Calculated properties

formula  space group  system  theory  softest optical mode frequency at q = 0 (negative if unstable) [cm⁻¹]
fluorite-type CoSi2  Fm-3m  [110]–[001] shear strain: +2.25%  HSE03  332.2
Ag1 Cu1 Pt2  Pmmm  -  HSE06  62.86
La2CdAl7  P4mm  -  HSE06  30.48
S1 Te1 Tl1  P1  biaxially strained by +1.5% in the (001) plane  r2SCAN  32.15
ordered Sn0.5Si0.125Ge0.375  Cm  -  SevenNet-0+D3(BJ) (machine-learned potential)  41.11
Co6 Fe1 Ga3  P2_1/m  -  SevenNet-l3i5 (machine-learned potential)  64.82
VNb4  R-3m  -  PET-OMAD-S (machine-learned potential)  124.2
Au1 Cu1 F6  R-3  -  PBEsol  71.71